Q: What does HSE06 give for C$_{12}$H$_{8}$Cu$_{2}$N$_{4}$S$_{3}$ in P2/c?
A: The calculated E$_{g}$ (monolayer) is 2.19 eV.